Formula, Functional, Cell volume (Z = 4) [Å³]
C14 GdRu2, LAK, 230.4